Computed values

[DFT-r2SCAN] orthorhombic Zr2Cu3AgSn4 (C222): cell volume (Z = 2) = 393.0 Å³
[PET-OMat-S (machine-learned potential)] orthorhombic GeSi3 (Pmn21): unit cell volume = 169.1 Å³, number of formula units Z = 2
[r2SCAN+U] orthorhombic MgV4O10 (Pmm2): volume of the unit cell (15 atoms) = 184.9 Å³, volume per atom = 12.33 Å³
[r2SCAN+rVV10] monoclinic Ag3ScZrTe5 (P21/m): unit cell volume = 525.2 Å³, number of formula units Z = 2
[SOGGA] trigonal Mn2FeCoNi2 (P3m1): unit-cell volume (Z = 1) = 67.10 Å³
[DFT-PBE] orthorhombic TiWO5 (Pmn21): unit cell volume = 189.5 Å³, number of formula units Z = 2
[DFT-r2SCAN] Rb2CrAgH6 (P-3m1): unit-cell volume (10 atoms) = 164.8 Å³
[DFT-PBE] cubic BaSrHf2O6 (Fm-3m): unit cell volume = 578.6 Å³, number of formula units Z = 4
[DFT-r2SCAN] tetragonal Zr2GeN4 (P-4m2): cell volume = 87.29 Å³, number of formula units Z = 1
[DFT (LDA)] tetragonal PbGeSi14 (P-42m): cell volume (Z = 1) = 333.4 Å³, volume per atom = 20.83 Å³
[r2SCAN+rVV10] TcSO6F (P21/c): unit-cell volume = 472.7 Å³, number of atoms in the cell = 36
[DFT-PBEsol] monoclinic InGa5Sb2As4 (Pm): unit cell volume = 306.3 Å³, number of formula units Z = 1
[DFT-r2SCAN] hexagonal Hf3Cu4Si2 (P-62m): unit cell volume = 134.5 Å³, number of formula units Z = 1, volume per atom = 14.95 Å³
[r2SCAN+rVV10] Cs2UO4 (I4/mmm): unit cell volume = 283.5 Å³, number of atoms in the cell = 14
[WC] SrMg2PbTe4 (P2/m): conventional cell volume = 243.8 Å³, number of formula units Z = 1
[rev-vdW-DF2] MgAl2GeO6 (P-3m1): cell volume V = 106.7 Å³, number of atoms in the cell = 10
[r2SCAN+rVV10] CuGeON (Pmc21): unit cell volume (8 atoms) = 103.5 Å³
[DFT-r2SCAN] monoclinic Ba2PmBiO6 (C2/m): unit cell volume = 330.8 Å³, number of atoms in the cell = 20
[OFR2] tetragonal PtRhNiAl3 (I4/mmm): conventional cell volume = 312.5 Å³, number of atoms in the cell = 24
[vdW-DF3-opt1] orthorhombic AuBiOTe (Cmme): volume of the unit cell (16 atoms) = 345.0 Å³
[DFT-r2SCAN] monoclinic Ge2SnTe2S2 (Cm): volume of the conventional unit cell (14 atoms) = 371.4 Å³, volume per atom = 26.53 Å³
[PET-MAD-S 1.6 (machine-learned potential)] orthorhombic PtPd7 (Cmmm): volume of the conventional unit cell (Z = 2) = 239.1 Å³, volume per atom = 14.94 Å³
[DFT-r2SCAN] monoclinic lead(II) tellurite (Cc): cell volume V = 369.8 Å³, number of atoms in the cell = 20, volume per atom = 18.49 Å³
[DFT-r2SCAN] hexagonal Zn2TiMoN4 (P63/mmc): unit cell volume = 170.2 Å³, number of atoms in the cell = 16, volume per atom = 10.64 Å³
[DFT-r2SCAN] tetragonal Pb2B2S5 (P41212): cell volume V (72 atoms) = 1475 Å³
[DFT-PBEsol] monoclinic ordered Mg0.25Cd0.25Zn0.5Se (Pm): cell volume V = 197.6 Å³, number of atoms in the cell = 8
[PET-OMat-S (machine-learned potential)] hexagonal close-packed titanium: cell volume = 34.64 Å³, number of atoms in the cell = 2
[DFT-r2SCAN] NaInRe2O8 (I-4): cell volume = 378.1 Å³, number of atoms in the cell = 24
[DFT-PBEsol] rhombohedral Cd2Hg5Te7 (R3m): volume of the conventional unit cell (hexagonal axes) = 1449 Å³, number of atoms in the cell = 42, volume per atom = 34.51 Å³
[r2SCAN+rVV10] orthorhombic potassium trifluoroberyllate (Pnma): unit cell volume (Z = 4) = 277.6 Å³, volume per atom = 13.88 Å³
[DFT-r2SCAN] monoclinic Na3Fe2S4 (Cm): unit cell volume (18 atoms) = 401.0 Å³
[PBE+D3] trigonal ordered Cd0.5Zn0.5S0.75Te0.25 (P3m1): unit cell volume (8 atoms) = 196.4 Å³